DFT results

1. NiRhGaAl [Pmmm]: DFT-r2SCAN V$_{zz}$(Ni) 0.95 ×10²¹ V/m², Ni-site field-gradient asymmetry parameter 0.85, Ni quadrupolar coupling magnitude 3.71 MHz, highest Ni NQR frequency 2.07 MHz, V$_{zz}$(Rh) 3.78 ×10²¹ V/m², Rh-site field-gradient asymmetry parameter 0.02
2. HfZr$_{2}$N [#71]: DFT-r2SCAN V$_{zz}$(Hf) -28.8 ×10²¹ V/m², Hf-site field-gradient asymmetry parameter 0.50, Hf quadrupolar coupling magnitude 2350 MHz, highest Hf NQR frequency 490 MHz, V$_{zz}$(Zr) 6.89 ×10²¹ V/m², Zr-site field-gradient asymmetry parameter 0.42